Computed values

crystal, symmetry, system, theory, result
SrGd2O4, Fd-3m, at 600 K, r2SCAN meta-GGA, ω at 50% κ_ph accumulation (100 nm grains) 57 cm-1; ω at 90% κ_ph accumulation (100 nm grains) 147 cm-1
Ba₃ZnON₂, P4/mmm, -, r2SCAN meta-GGA, average Bader volume of Ba 26.2 Å^3; average Bader volume of Zn 20.2 Å^3; average Bader volume of O 18.0 Å^3; average Bader volume of N 18.9 Å^3
C₄H₁₀DyN₃O₁₂, P1̄, -, r2SCAN+rVV10, elastic stiffness constant C44 11.6 GPa; elastic stiffness constant C55 9.3 GPa; elastic stiffness constant C66 11.0 GPa; elastic stiffness constant C14 -6.2 GPa; elastic stiffness constant C15 -8.9 GPa; elastic stiffness constant C16 2.7 GPa
BaSrZrS₄, I4mm, -, r2SCAN+rVV10 shifted to the HSE06 gap, calculated absorption onset relative to the band gap 0.48 eV; direct optical absorption onset E_onset at 10 μm⁻¹ 2.67 eV; optical absorption coefficient for vertical transitions at a wavelength of 589 nm 0.84 per μm; maximum theoretical PV efficiency for a 0.5-micrometer-thick absorber (direct absorption only) 16.6 %